First-principles data

Within HSE06, B1 CdO (under uniaxial strain of -4.5% in the [001] direction) (remark: doubtful) is found to have a calculated minimum direct energy gap of 2.207 eV. Experimentally, unstrained CdO (cubic, Fm-3m) has a smallest direct gap of 2.27 eV.